Simulation summary

r2SCAN+rVV10 gives orthorhombic RhIrBaB₂ in F222, No. 22 a unit cell volume (Z = 4) of 347.4 Å³ and a volume per atom of 17.37 Å³.

r2SCAN+D3(BJ) gives monoclinic C₁₀H₈As₃O₆Ta in C2, No. 5 a volume of the unit cell (56 atoms) of 749.3 Å³.